Calculations on Ca4SbAs2 (space group I-42d) with r2SCAN+rVV10 yield a states at the Fermi level per eV per atom of its element (Ca 3d) of 0.28, a states at the Fermi level per eV per atom of its element (Sb 5s) of 0.007, a states at the Fermi level per eV per atom of its element (Sb 5p) of 1.50, a states at the Fermi level per eV per atom of its element (As 4s) of 0.006 and a states at the Fermi level per eV per atom of its element (As 4p) of 1.07.
With r²SCAN, we obtain for Ag1 Pd3 Sr3 (space group #63) a states at the Fermi level per eV per atom of its element (Sr 4d) of 0.40, a states at the Fermi level per eV per atom of its element (Pd 4d) of 0.14 and a states at the Fermi level per eV per atom of its element (Ag 4d) of 0.048.
With r²SCAN, we obtain for As2 Ir1 Mn1 Sr1 (space group #119) a states at the Fermi level per eV per atom of its element (Sr 4d) of 0.19, a states at the Fermi level per eV per atom of its element (Mn 3d) of 0.39, a states at the Fermi level per eV per atom of its element (Ir 5d) of 0.72, a states at the Fermi level per eV per atom of its element (As 4s) of 0.029 and a states at the Fermi level per eV per atom of its element (As 4p) of 0.34.
Calculations on Ag2 In3 Sr1 (space group #12) with r²SCAN yield a states at the Fermi level per eV per atom of its element (Sr 4d) of 0.38, a states at the Fermi level per eV per atom of its element (Ag 4d) of 0.049, a states at the Fermi level per eV per atom of its element (In 5s) of 0.060 and a states at the Fermi level per eV per atom of its element (In 5p) of 0.38.
Calculations on BaPt2Zn5 (space group Immm) with r²SCAN yield a states at the Fermi level per eV per atom of its element (Ba 5d) of 0.85, a states at the Fermi level per eV per atom of its element (Pt 5d) of 0.16 and a states at the Fermi level per eV per atom of its element (Zn 3d) of 0.008.
With r²SCAN, we obtain for Mg1 S6 Ta3 (space group #182) a states at the Fermi level per eV per atom of its element (Ta 5d) of 0.77 and a states at the Fermi level per eV per atom of its element (S 3p) of 0.087.
Calculations on Ga3 La1 Pd1 (space group #119) with r²SCAN yield a states at the Fermi level per eV per atom of its element (La 5d) of 0.62, a states at the Fermi level per eV per atom of its element (La 4f) of 0.077, a states at the Fermi level per eV per atom of its element (Pd 4d) of 0.22, a states at the Fermi level per eV per atom of its element (Ga 4s) of 0.029 and a states at the Fermi level per eV per atom of its element (Ga 4p) of 0.26.
Calculations on K1 S2 Ti1 (space group #160) with r²SCAN yield a states at the Fermi level per eV per atom of its element (Ti 3d) of 0.96 and a states at the Fermi level per eV per atom of its element (S 3p) of 0.076.
With r²SCAN, we obtain for Tb4PdGa12 (space group Im-3m) a states at the Fermi level per eV per atom of its element (Tb 5d) of 0.23, a states at the Fermi level per eV per atom of its element (Pd 4d) of 0.084, a states at the Fermi level per eV per atom of its element (Ga 4s) of 0.052 and a states at the Fermi level per eV per atom of its element (Ga 4p) of 0.12.
With r²SCAN, we obtain for MgPt2 (space group Cmcm) a states at the Fermi level per eV per atom of its element (Pt 5d) of 0.46.
Calculations on Ge2 Os1 Sc1 (space group #55) with r²SCAN yield a states at the Fermi level per eV per atom of its element (Sc 3d) of 0.42, a states at the Fermi level per eV per atom of its element (Os 5d) of 0.59, a states at the Fermi level per eV per atom of its element (Ge 4s) of 0.020 and a states at the Fermi level per eV per atom of its element (Ge 4p) of 0.16.
Calculations on Y3Co7Cu2 (space group R-3m) with r²SCAN yield a states at the Fermi level per eV per atom of its element (Y 4d) of 0.43, a states at the Fermi level per eV per atom of its element (Co 3d) of 0.41 and a states at the Fermi level per eV per atom of its element (Cu 3d) of 0.074.
Calculations on Al2 Au2 Ba1 (space group #139) with r²SCAN yield a states at the Fermi level per eV per atom of its element (Ba 5d) of 0.63, a states at the Fermi level per eV per atom of its element (Au 5d) of 0.099 and a states at the Fermi level per eV per atom of its element (Al 3p) of 0.64.
Calculations on Ge2 Pd8 Sb1 (space group #12) with r²SCAN yield a states at the Fermi level per eV per atom of its element (Pd 4d) of 0.28, a states at the Fermi level per eV per atom of its element (Ge 4s) of 0.078, a states at the Fermi level per eV per atom of its element (Ge 4p) of 0.42, a states at the Fermi level per eV per atom of its element (Sb 5s) of 0.080 and a states at the Fermi level per eV per atom of its element (Sb 5p) of 0.48.
Calculations on Al1 O4 V2 (space group #141) with r2SCAN+U yield a states at the Fermi level per eV per atom of its element (Al 3p) of 0.007, a states at the Fermi level per eV per atom of its element (V 3d) of 0.35 and a states at the Fermi level per eV per atom of its element (O 2p) of 0.026.
Calculations on Co1 Ge3 La3 (space group #12) with r²SCAN yield a states at the Fermi level per eV per atom of its element (La 5d) of 0.61, a states at the Fermi level per eV per atom of its element (La 4f) of 0.061, a states at the Fermi level per eV per atom of its element (Co 3d) of 0.86, a states at the Fermi level per eV per atom of its element (Ge 4s) of 0.014 and a states at the Fermi level per eV per atom of its element (Ge 4p) of 0.20.
Calculations on N1 Pt2 Y6 (space group #14) with r²SCAN yield a states at the Fermi level per eV per atom of its element (Y 4d) of 1.18, a states at the Fermi level per eV per atom of its element (Pt 5d) of 0.18 and a states at the Fermi level per eV per atom of its element (N 2p) of 0.083.
Calculations on LaCoRh2B (space group P4/mmm) with r²SCAN yield a states at the Fermi level per eV per atom of its element (La 5d) of 0.083, a states at the Fermi level per eV per atom of its element (La 4f) of 0.012, a states at the Fermi level per eV per atom of its element (Co 3d) of 0.60, a states at the Fermi level per eV per atom of its element (Rh 4d) of 0.25 and a states at the Fermi level per eV per atom of its element (B 2p) of 0.084.
With r²SCAN, we obtain for Sc2Mo4Si5 (space group Ibam) a states at the Fermi level per eV per atom of its element (Sc 3d) of 0.39, a states at the Fermi level per eV per atom of its element (Mo 4d) of 0.87 and a states at the Fermi level per eV per atom of its element (Si 3p) of 0.080.
Calculations on Mg14 Sn1 Zn1 (space group #187) with r²SCAN yield a states at the Fermi level per eV per atom of its element (Zn 3d) of 0.005, a states at the Fermi level per eV per atom of its element (Sn 5s) of 0.046 and a states at the Fermi level per eV per atom of its element (Sn 5p) of 0.54.
Calculations on Ag5 Ge1 Y6 (space group #65) with r²SCAN yield a states at the Fermi level per eV per atom of its element (Y 4d) of 0.84, a states at the Fermi level per eV per atom of its element (Ag 4d) of 0.056, a states at the Fermi level per eV per atom of its element (Ge 4s) of 0.011 and a states at the Fermi level per eV per atom of its element (Ge 4p) of 0.29.
Calculations on La1 Mg1 Pd1 (space group #51) with r²SCAN yield a states at the Fermi level per eV per atom of its element (La 5d) of 1.13, a states at the Fermi level per eV per atom of its element (La 4f) of 0.12 and a states at the Fermi level per eV per atom of its element (Pd 4d) of 0.10.
With r²SCAN, we obtain for Al2 Sc1 Y6 (space group #12) a states at the Fermi level per eV per atom of its element (Y 4d) of 0.73, a states at the Fermi level per eV per atom of its element (Sc 3d) of 0.81 and a states at the Fermi level per eV per atom of its element (Al 3p) of 0.34.
Calculations on In1 Nb14 Sn1 (space group #65) with r²SCAN yield a states at the Fermi level per eV per atom of its element (Nb 4d) of 1.01, a states at the Fermi level per eV per atom of its element (In 5s) of 0.040, a states at the Fermi level per eV per atom of its element (In 5p) of 0.27, a states at the Fermi level per eV per atom of its element (Sn 5s) of 0.037 and a states at the Fermi level per eV per atom of its element (Sn 5p) of 0.21.
With r²SCAN, we obtain for Ir3 Pt3 Zr10 (space group #189) a states at the Fermi level per eV per atom of its element (Zr 4d) of 1.02, a states at the Fermi level per eV per atom of its element (Ir 5d) of 0.29 and a states at the Fermi level per eV per atom of its element (Pt 5d) of 0.20.
Calculations on Ca2Pd2Al3 (space group C2/m) with r²SCAN yield a states at the Fermi level per eV per atom of its element (Ca 3d) of 0.31, a states at the Fermi level per eV per atom of its element (Pd 4d) of 0.12 and a states at the Fermi level per eV per atom of its element (Al 3p) of 0.40.
Calculations on Sc4Ir2Zn (space group R-3m) with r²SCAN yield a states at the Fermi level per eV per atom of its element (Sc 3d) of 0.73, a states at the Fermi level per eV per atom of its element (Ir 5d) of 0.15 and a states at the Fermi level per eV per atom of its element (Zn 3d) of 0.019.
Calculations on SrIr (space group P63/mmc) with r²SCAN yield a states at the Fermi level per eV per atom of its element (Sr 4d) of 0.13 and a states at the Fermi level per eV per atom of its element (Ir 5d) of 0.29.
Calculations on Ca2 La1 N1 Sn1 (space group #123) with r²SCAN yield a states at the Fermi level per eV per atom of its element (Ca 3d) of 0.011, a states at the Fermi level per eV per atom of its element (La 5d) of 0.036, a states at the Fermi level per eV per atom of its element (La 4f) of 0.007, a states at the Fermi level per eV per atom of its element (Sn 5s) of 0.00, a states at the Fermi level per eV per atom of its element (Sn 5p) of 0.052 and a states at the Fermi level per eV per atom of its element (N 2p) of 0.002.
With r²SCAN, we obtain for Zn1 Zr2 (space group #140) a states at the Fermi level per eV per atom of its element (Zr 4d) of 0.90 and a states at the Fermi level per eV per atom of its element (Zn 3d) of 0.012.
With r²SCAN, we obtain for Au6 Cu1 Sn1 Sr2 (space group #12) a states at the Fermi level per eV per atom of its element (Sr 4d) of 0.38, a states at the Fermi level per eV per atom of its element (Cu 3d) of 0.098, a states at the Fermi level per eV per atom of its element (Au 5d) of 0.072, a states at the Fermi level per eV per atom of its element (Sn 5s) of 0.071 and a states at the Fermi level per eV per atom of its element (Sn 5p) of 0.57.
Calculations on Co2 Fe8 Ge1 (space group #12) with r²SCAN yield a states at the Fermi level per eV per atom of its element (Fe 3d) of 0.46, a states at the Fermi level per eV per atom of its element (Co 3d) of 0.29, a states at the Fermi level per eV per atom of its element (Ge 4s) of 0.066 and a states at the Fermi level per eV per atom of its element (Ge 4p) of 0.25.